Simulation summary

manganese iron aluminum boride (Mn₂Fe₅AlB₂) [P4/mbm] | r²SCAN | states at the Fermi level: 0.18 per eV per atom